DFT results

tetragonal BaSrZr₂O₆ (space group No. 123); rigid-ion Morse (force field); volume of the unit cell (10 atoms) 145.8 Å³; volume per atom 14.58 Å³